DyPtSi$_3$ in I4mm | DFT-PBEsol | unit cell volume: 170.8 Å³ | number of atoms in the cell: 10
NdReB$_2$O$_8$ in P$\bar{1}$ | r2SCAN+rVV10 | unit cell volume (Z = 2): 325.4 Å³
rubidium indium diselenide in R$\bar{3}$m | PET-OMAD-S (machine-learned potential) | unit cell volume (hexagonal axes, Z = 3): 338.7 Å³ | volume per atom: 28.22 Å³
Ca$_3$AlP$_3$ in P2$_1$/c | DFT (r2SCAN) | unit cell volume (Z = 4): 653.2 Å³
Ti3Si2 in P63mc | DFT (r2SCAN) | unit cell volume: 762.5 Å³ | number of atoms in the cell: 50 | volume per atom: 15.25 Å³
RuNiAl$_2$ in Cmmm | DFT-PBEsol | unit cell volume: 200.6 Å³ | number of formula units Z: 4
CaP in P63/mmc | DFT (r2SCAN) | unit cell volume (Z = 4): 193.1 Å³
Ga$_2$AlBAs$_4$ in P$\bar{4}$2m | hybrid DFT (HSE06) | unit cell volume: 162.2 Å³ | number of formula units Z: 1
KAu$_2$Cd$_3$ in C2/m | DFT (r2SCAN) | unit cell volume (Z = 4): 627.8 Å³
Ga4P3As in R-3m | DFT (r2SCAN) | unit cell volume (hexagonal axes): 415.9 Å³ | number of formula units Z: 3 | volume per atom: 17.33 Å³
ScAl$_2$In in P4/mmm | PET-OMAD-S (machine-learned potential) | unit cell volume: 74.11 Å³ | number of atoms in the cell: 4 | volume per atom: 18.53 Å³
CaCdHf2O6 in R-3 | DFT (r2SCAN) | unit cell volume (hexagonal axes): 798.6 Å³ | number of atoms in the cell: 60 | volume per atom: 13.31 Å³